First-principles data

PET-OMAD-S (machine-learned potential) predicts that MgCdZnTe3 (space group P63mc) (remark: without LO-TO splitting) has a highest zone-center phonon frequency of 275 cm-1.
DFT (PBEsol) predicts that AlSc2YN4 (space group R-3m) (+1.6% equibiaxial strain in (10-10)) (remark: without LO-TO splitting) has a highest zone-center phonon frequency of 652 cm-1.
r2SCAN meta-GGA gives Cu3Ca2O5 (space group Immm) (remark: has imaginary modes; without LO-TO splitting) a highest zone-center phonon frequency of 621 cm-1.
DFT (PBEsol) predicts that Ir3Nb (space group Pm-3m) (remark: without LO-TO splitting) has a highest zone-center phonon frequency of 174 cm-1.
DFT (PBEsol) gives HfTa5Ti2 (space group I4/mmm) (remark: without LO-TO splitting) a highest zone-center phonon frequency of 208 cm-1.
DFT (PBEsol) predicts that Ti4PbO9 (space group C2) (with the lattice vectors of PbGe4O9) (remark: without LO-TO splitting) has a highest zone-center phonon frequency of 877 cm-1.
DFT (PBEsol) predicts that HfGe2 (space group Cmcm) (-4.5% biaxial strain parallel to (010), zero out-of-plane strain) (remark: without LO-TO splitting) has a highest zone-center phonon frequency of 295 cm-1.
MACE-MPA-0 (machine-learned potential) predicts that NiLaBaO4 (space group I4mm) (remark: without LO-TO splitting) has a highest zone-center phonon frequency of 463 cm-1.
PET-MAD-S 1.6 (machine-learned potential) predicts that KSbF6 (space group Fm-3m) (remark: without LO-TO splitting) has a highest zone-center phonon frequency of 644 cm-1.
r2SCAN meta-GGA gives Ga6P2AsSb3 (space group P3m1) (+2.4% uniaxial strain parallel to [0001]) (remark: without LO-TO splitting) a highest zone-center phonon frequency of 342 cm-1.
DFT (PBEsol) gives ordered ZnS0.4Se0.2Te0.4 (space group R3m) (+0.5% uniaxial strain parallel to [1-100]) (remark: without LO-TO splitting) a highest zone-center phonon frequency of 323 cm-1.
r2SCAN meta-GGA gives SnCaO3 (space group R-3) (+2% equibiaxial strain in (0001)) (remark: without LO-TO splitting) a highest zone-center phonon frequency of 603 cm-1.